Calculated properties

GGA-PBEsol run on ordered Cs₀.₂₅Rb₀.₇₅I₂ (Cm) finished: lowest optical phonon at the zone centre (negative if imaginary) = 14.88 cm⁻¹
r2SCAN meta-GGA run on MnFeSi₄ (Cmce) finished: bulk modulus = 175 GPa
r2SCAN meta-GGA run on BaMg₆Si₂ (P4/mmm) finished: colour CIELAB (L*) = 84, colour CIELAB (a*) = -1, colour CIELAB (b*) = -2, colour CIELAB (C*) = 2
r2SCAN meta-GGA run on Ag₃AuZn₆ (P2₁/m) finished: formation energy = -0.07 eV per atom
r2SCAN meta-GGA run on V₂NiB₂ (P4/mbm) finished: elastic constant (C11) = 457 GPa, elastic constant (C12) = 155 GPa, elastic constant (C13) = 226 GPa, elastic constant (C33) = 381 GPa, elastic constant (C44) = 245 GPa, elastic constant (C66) = 217 GPa
r2SCAN meta-GGA run on cesium zirconate (Cmcm) finished: distance to the next valence band = 0.00 eV
r2SCAN meta-GGA run on LaScCu₂ (R3̄m) finished: quadrupole coupling size (Sc) = 42.4 MHz, highest NQR line (Sc) = 9.09 MHz, field gradient Vzz (Cu) = 3.77 ×10²¹ V/m², field gradient's asymmetry (Cu) = 0.00, quadrupole coupling size (Cu) = 20.0 MHz, highest NQR line (Cu) = 10.0 MHz
HSE06 hybrid DFT run on Sr2Y4Au4ZnAgIn6 (Imm2) finished: volume = 23.9 Å³ per atom
r2SCAN meta-GGA run on Ca₂Ni₃Ge (R3̄m) finished: reflectance (450 nm) = 43 %, reflectance (550 nm) = 54 %, reflectance (633 nm) = 63 %, reflectance (650 nm) = 65 %
r2SCAN+rVV10 run on GdSI (Pmmn) finished: band centre from the valence band top (filled shells, I 5p) = -1.13 eV
HISS run on CaLa2CBi (P4/mmm) finished: density of states within about 0.4 eV of the Fermi level = 0.366 states/eV per atom, shear modulus (Hill average) = 45.81 GPa, Young's modulus (Hill average) = 110.6 GPa, elastic constant C11 = 141.5 GPa, elastic constant C12 = 23.13 GPa, elastic constant C13 = 30.91 GPa
r2SCAN+U run on stibivanite-2M (VSb₂O₅) finished: net magnetic moment = 0.00 μB per atom
r2SCAN+U run on RaCo₂(PO₄)₂ (R3̄) finished: energy above hull = 0.0 meV/atom, density = 5.39 g/cm³, formation energy with spin-orbit coupling = -2.449 eV/atom
MS0 run on PtPd₃ (Cmmm) finished: theoretical band gap = 0.00 eV
r2SCAN meta-GGA run on Zr₂CoH₅ (P4/ncc), (211) surface, H termination above H and H finished: surface energy = 1.46 J/m²
r2SCAN+U run on molybdenum ferrite (C2/m) finished: theoretical least direct gap = 1.66 eV
r2SCAN+rVV10 run on Sr₂BiGaS₅ (Cmc2₁), at 600 K finished: lattice thermal conductivity within one 100 nm grain (a) = 1.3 W/(m K), lattice thermal conductivity within one 100 nm grain (b) = 0.53 W/(m K), lattice thermal conductivity within one 100 nm grain (c) = 0.56 W/(m K)
r2SCAN meta-GGA run on SrThF₆ (Fm3̄m) finished: energy above hull = 153 meV/atom, cohesive energy = 5.88 eV/atom, density = 3.57 g/cm³, formation energy with spin-orbit coupling = -4.256 eV/atom
HSE06 hybrid DFT run on Bi₂MgHfO₆ (R3) finished: theoretical least direct gap = 4.34 eV, theoretical band gap with spin-orbit coupling = 3.81 eV, theoretical least direct gap with spin-orbit coupling = 3.87 eV
r2SCAN+U run on Ba2LuFeO6 (Fm-3m) finished: Neel temperature = 15 K, mean field temperature = 27 K, Curie Weiss temperature = -90 K, magnon bandwidth = 10 meV
GGA-PBEsol run on KInO₂ (P6₃/mmc) finished: elastic constant C33 = 166.1 GPa, elastic constant C44 = 37.89 GPa, Poisson's ratio (Hill average) = 0.279, longitudinal speed of sound in a polycrystal = 5.504 km/s, transverse speed of sound in a polycrystal = 3.050 km/s, elastic Debye temperature = 416.4 K
r2SCAN meta-GGA run on Co₂Ta₉S₆ (P6̄2m), dilute solid solution of palladium (remark: it replaces S) finished: heat of solution at saturation = 0.87 eV, change of volume = -2.1 Å³ per solute atom
r2SCAN+U run on ordered Ba₀.₂₅Sr₀.₇₅MnO₃ (P6̄m2) finished: nearest neighbours (Mn–O) = 1.89 Å, nearest neighbours (Sr–O) = 2.74 Å, nearest neighbours (Ba–O) = 2.75 Å
r2SCAN meta-GGA run on LaBi₂O₄At (P4/mmm) finished: energy above hull = 0.0 meV/atom, density = 8.57 g/cm³, formation energy with spin-orbit coupling = -1.875 eV/atom
r2SCAN meta-GGA run on CaPbF₄ (P4/mmm) finished: bulk modulus = 82 GPa
r2SCAN meta-GGA run on Mg₅TiAu₆ (Immm) finished: states at the Fermi level = 0.42 per eV per atom
HSE06 hybrid DFT run on cotunnite hafnia, scandium replacing hafnium finished: transition level above valence band (+1/-1) = 0.84 eV, transition level below conduction band (+1/-1) = 4.14 eV
r2SCAN+U run on KVCl2F (P4/mmm) finished: Neel temperature = 110 K, mean field temperature = 152 K, Curie Weiss temperature = -155 K, magnon bandwidth = 26 meV, fastest magnon speed = 11 km/s
r2SCAN meta-GGA run on ZrPt6Zn5 (Cmmm) finished: interband ε2 (0.5 eV) = 38, interband ε2 (0.75 eV) = 33, interband ε2 (1 eV) = 29, interband ε2 (1.25 eV) = 32, interband ε2 (1.5 eV) = 23, interband ε2 (2 eV) = 23
r2SCAN+rVV10 run on VPt₂S₆ (R3̄), spins alternating (10-11) planes finished: net magnetic moment = 0.00 μB per atom
r2SCAN meta-GGA run on Ba₂Ni₂CuN₂ (Cmce) finished: quadrupole coupling size (Ni) = 19.8 MHz, highest NQR line (Ni) = 10.1 MHz, field gradient Vzz (Cu) = -7.36 ×10²¹ V/m², field gradient's asymmetry (Cu) = 0.90, quadrupole coupling size (Cu) = 39.1 MHz, highest NQR line (Cu) = 22.1 MHz
r2SCAN meta-GGA run on RhPdB (Fdd2) finished: absorption of a small sphere in water (400 to 700 nm) = 17 μm²/μm³, absorption of a small sphere in water (700 to 1350 nm) = 5.2 μm²/μm³